Calculated properties

Compound	Space group	Functional	Result
Li10Hg2O7	Fmm2, orthorhombic	r2SCAN	energy of formation -1.66 eV per atom
NaLiBa2Sb2	Pmn21, orthorhombic	r2SCAN	volume 33.0 Å³ per atom